Computed values

cubic Bi12HfO20 (bismuth hafnium oxide) (I23, cubic), +2.4% (001) biaxial strain by DFT (PBEsol) => CBM effective mass 0.51 m_0